Calculated properties

- LaMgZnIn2 in #119: r²SCAN plasma frequency 3.70 eV, rms Fermi velocity 6.78 ×10⁵ m/s, resistivity times mean free path 26.8 ×10⁻¹⁶ Ω m², lowest plasma frequency 2.80 eV, highest plasma frequency 4.08 eV, resistivity times mean free path along best axis 23.9 ×10⁻¹⁶ Ω m²
- Ti2Co in #63: r²SCAN plasma frequency 3.21 eV, rms Fermi velocity 2.65 ×10⁵ m/s, resistivity times mean free path 14.2 ×10⁻¹⁶ Ω m², lowest plasma frequency 2.26 eV, highest plasma frequency 3.61 eV, resistivity times mean free path along best axis 11.1 ×10⁻¹⁶ Ω m²
- Th2Al2Se in #166: r2SCAN+rVV10 plasma frequency 3.53 eV, rms Fermi velocity 5.48 ×10⁵ m/s, resistivity times mean free path 22.8 ×10⁻¹⁶ Ω m², lowest plasma frequency 2.98 eV, highest plasma frequency 3.77 eV, resistivity times mean free path along best axis 20.4 ×10⁻¹⁶ Ω m²
- Y10Sn3Sb3 in #189: r²SCAN plasma frequency 2.00 eV, rms Fermi velocity 2.64 ×10⁵ m/s, resistivity times mean free path 34.5 ×10⁻¹⁶ Ω m², lowest plasma frequency 1.95 eV, highest plasma frequency 2.10 eV, resistivity times mean free path along best axis 32.7 ×10⁻¹⁶ Ω m²
- Pt7GaGe2 in I4/mmm: r²SCAN plasma frequency 4.06 eV, rms Fermi velocity 5.00 ×10⁵ m/s, resistivity times mean free path 16.3 ×10⁻¹⁶ Ω m², lowest plasma frequency 3.91 eV, highest plasma frequency 4.33 eV, resistivity times mean free path along best axis 13.6 ×10⁻¹⁶ Ω m²
- ScAu2Zn2 in #11: r²SCAN plasma frequency 4.45 eV, rms Fermi velocity 6.48 ×10⁵ m/s, resistivity times mean free path 17.4 ×10⁻¹⁶ Ω m², lowest plasma frequency 3.27 eV, highest plasma frequency 5.14 eV, resistivity times mean free path along best axis 14.4 ×10⁻¹⁶ Ω m²
- Zr4Cu3As8 in #115: r²SCAN plasma frequency 4.26 eV, rms Fermi velocity 6.17 ×10⁵ m/s, resistivity times mean free path 18.4 ×10⁻¹⁶ Ω m², lowest plasma frequency 1.67 eV, highest plasma frequency 5.08 eV, resistivity times mean free path along best axis 13.0 ×10⁻¹⁶ Ω m²
- BaTi2Nb2O6 in P4/mmm: r2SCAN+U plasma frequency 1.90 eV, rms Fermi velocity 3.54 ×10⁵ m/s, resistivity times mean free path 53.1 ×10⁻¹⁶ Ω m², lowest plasma frequency 0.83 eV, highest plasma frequency 2.25 eV, resistivity times mean free path along best axis 39.2 ×10⁻¹⁶ Ω m²